Calculated properties

Crystal, Symmetry, Functional, "KR (300 K, MLIP) [GPa]"
CuBS2, I-42d, "a learned potential, Reuss's bound at 300 K, on a structure that the potential relaxed and DFT didn't", 117.3